Computed values

1. ν-samarium orthoborate (SmBO3): r²SCAN CV at 50 K 13.5 J/(mol K), CV at 100 K 36.5 J/(mol K), CV at 200 K 65.0 J/(mol K), CV at 298 K 82.0 J/(mol K), CV at 600 K 106.5 J/(mol K), CV at 1000 K 117.0 J/(mol K)
2. HfTiS4 [C2/m, monoclinic]: r²SCAN+rVV10 CV at 50 K 30.0 J/(mol K), CV at 100 K 72.0 J/(mol K), CV at 200 K 118.8 J/(mol K), CV at 298 K 134.4 J/(mol K), CV at 600 K 145.8 J/(mol K), CV at 1000 K 148.2 J/(mol K)
3. AlAsS3 [C2/m, monoclinic]: r²SCAN+rVV10 CV at 50 K 27.5 J/(mol K), CV at 100 K 57.0 J/(mol K), CV at 200 K 94.0 J/(mol K), CV at 298 K 108.5 J/(mol K), CV at 600 K 120.5 J/(mol K), CV at 1000 K 123.0 J/(mol K)
4. A15 V3Au [Pm-3n]: r²SCAN CV at 50 K 22.8 J/(mol K), CV at 100 K 58.8 J/(mol K), CV at 200 K 86.0 J/(mol K), CV at 298 K 93.2 J/(mol K), CV at 600 K 98.0 J/(mol K), CV at 1000 K 99.2 J/(mol K)
5. In4AsP3 [Amm2, orthorhombic]: r²SCAN+rVV10 CV at 50 K 62.4 J/(mol K), CV at 100 K 113.6 J/(mol K), CV at 200 K 165.6 J/(mol K), CV at 298 K 182.4 J/(mol K), CV at 600 K 195.2 J/(mol K), CV at 1000 K 197.6 J/(mol K)
6. Ba2SeS [R-3m, rhombohedral]: r²SCAN+rVV10 CV at 50 K 46.8 J/(mol K), CV at 100 K 78.4 J/(mol K), CV at 200 K 93.6 J/(mol K), CV at 298 K 96.8 J/(mol K), CV at 600 K 99.2 J/(mol K), CV at 1000 K 99.6 J/(mol K)
7. CuAl2Cr3S8 [R3m, rhombohedral]: r²SCAN CV at 50 K 41 J/(mol K), CV at 100 K 136 J/(mol K), CV at 200 K 258 J/(mol K), CV at 298 K 302 J/(mol K), CV at 600 K 336 J/(mol K), CV at 1000 K 344 J/(mol K)
8. Ag6AlF12 [R-3, rhombohedral]: r²SCAN CV at 50 K 142 J/(mol K), CV at 100 K 264 J/(mol K), CV at 200 K 380 J/(mol K), CV at 298 K 424 J/(mol K), CV at 600 K 460 J/(mol K), CV at 1000 K 469 J/(mol K)
9. Li3LaAs2 [P-3m1]: r²SCAN CV at 50 K 34.8 J/(mol K), CV at 100 K 78.0 J/(mol K), CV at 200 K 118.8 J/(mol K), CV at 298 K 133.8 J/(mol K), CV at 600 K 145.2 J/(mol K), CV at 1000 K 148.2 J/(mol K)
10. AlPSe3S [P1]: r²SCAN+rVV10 CV at 50 K 43.2 J/(mol K), CV at 100 K 78.6 J/(mol K), CV at 200 K 116.4 J/(mol K), CV at 298 K 131.4 J/(mol K), CV at 600 K 144.6 J/(mol K), CV at 1000 K 147.6 J/(mol K)
11. Zn3MnS4 [P3m1, trigonal]: r²SCAN CV at 50 K 48.0 J/(mol K), CV at 100 K 103.2 J/(mol K), CV at 200 K 161.6 J/(mol K), CV at 298 K 180.0 J/(mol K), CV at 600 K 194.4 J/(mol K), CV at 1000 K 197.6 J/(mol K)
12. Hf(SeO3)2 [P21/c]: r²SCAN CV at 50 K 42.3 J/(mol K), CV at 100 K 85.5 J/(mol K), CV at 200 K 139.5 J/(mol K), CV at 298 K 170.1 J/(mol K), CV at 600 K 205.2 J/(mol K), CV at 1000 K 216.9 J/(mol K)
13. half-Heusler ZrRuTe: r²SCAN CV at 50 K 17.7 J/(mol K), CV at 100 K 46.8 J/(mol K), CV at 200 K 66.0 J/(mol K), CV at 298 K 70.5 J/(mol K), CV at 600 K 73.8 J/(mol K), CV at 1000 K 74.4 J/(mol K)
14. apatite pentacalcium fluoride triphosphate (Ca5(PO4)3F): r²SCAN CV at 50 K 57 J/(mol K), CV at 100 K 164 J/(mol K), CV at 200 K 294 J/(mol K), CV at 298 K 368 J/(mol K), CV at 600 K 464 J/(mol K), CV at 1000 K 500 J/(mol K); vs measured: heat capacity = 751.9 J/(mol K) for Ca10(PO4)6F2 (apatite, 298.15 K)
15. Pr2Cu2O5 [Pbam]: r²SCAN CV at 50 K 34.2 J/(mol K), CV at 100 K 90.0 J/(mol K), CV at 200 K 157.5 J/(mol K), CV at 298 K 187.2 J/(mol K), CV at 600 K 213.3 J/(mol K), CV at 1000 K 220.5 J/(mol K)
16. Sr3CaMn2O5S2 [I-4m2]: r²SCAN CV at 50 K 55 J/(mol K), CV at 100 K 142 J/(mol K), CV at 200 K 238 J/(mol K), CV at 298 K 276 J/(mol K), CV at 600 K 311 J/(mol K), CV at 1000 K 318 J/(mol K)
17. ZnTi2O2(PO4)2 [Fdd2, orthorhombic]: r²SCAN CV at 50 K 40 J/(mol K), CV at 100 K 104 J/(mol K), CV at 200 K 195 J/(mol K), CV at 298 K 250 J/(mol K), CV at 600 K 327 J/(mol K), CV at 1000 K 356 J/(mol K)
18. AgSe2 [Pnnm, orthorhombic]: r²SCAN CV at 50 K 37.8 J/(mol K), CV at 100 K 58.5 J/(mol K), CV at 200 K 69.6 J/(mol K), CV at 298 K 72.3 J/(mol K), CV at 600 K 74.1 J/(mol K), CV at 1000 K 74.7 J/(mol K)
19. Ba2Cu2ZrS5 [C2/m, monoclinic]: r²SCAN CV at 50 K 78 J/(mol K), CV at 100 K 154 J/(mol K), CV at 200 K 215 J/(mol K), CV at 298 K 233 J/(mol K), CV at 600 K 245 J/(mol K), CV at 1000 K 248 J/(mol K)
20. Fe2V(PO4)3 [C2/c]: r²SCAN+U CV at 50 K 38 J/(mol K), CV at 100 K 112 J/(mol K), CV at 200 K 225 J/(mol K), CV at 298 K 293 J/(mol K), CV at 600 K 389 J/(mol K), CV at 1000 K 425 J/(mol K)
21. MgZn2WO6 [R3, rhombohedral]: r²SCAN CV at 50 K 32 J/(mol K), CV at 100 K 80 J/(mol K), CV at 200 K 152 J/(mol K), CV at 298 K 191 J/(mol K), CV at 600 K 231 J/(mol K), CV at 1000 K 242 J/(mol K)
22. Sc6WO12 [R-3]: r²SCAN CV at 50 K 34 J/(mol K), CV at 100 K 122 J/(mol K), CV at 200 K 274 J/(mol K), CV at 298 K 355 J/(mol K), CV at 600 K 437 J/(mol K), CV at 1000 K 460 J/(mol K)
23. CuSb2Xe4F20 [I-4, tetragonal]: r²SCAN+rVV10 CV at 50 K 200 J/(mol K), CV at 100 K 340 J/(mol K), CV at 200 K 494 J/(mol K), CV at 298 K 567 J/(mol K), CV at 600 K 643 J/(mol K), CV at 1000 K 662 J/(mol K)
24. NiRh2F12 [P-1]: r²SCAN+U+rVV10 CV at 50 K 58 J/(mol K), CV at 100 K 144 J/(mol K), CV at 200 K 249 J/(mol K), CV at 298 K 300 J/(mol K), CV at 600 K 351 J/(mol K), CV at 1000 K 366 J/(mol K)